- monoclinic Cu2ZrTeSeS (C2/m): HSE06 calculated minimum vertical gap between the valence and conduction bands 1.00 eV, calculated energy gap including spin-orbit interaction 0.69 eV, calculated direct band gap with SOC 0.95 eV
- tetragonal Y2ScRh5Si2 (P4/mbm): r²SCAN product of resistivity and electron mean free path along the least favourable axis 98.0 ×10⁻¹⁶ Ω m²